Calculated properties

TiW3Si2 in P6122 was studied in r2SCAN, where its volume equals 14.5 Å³/atom.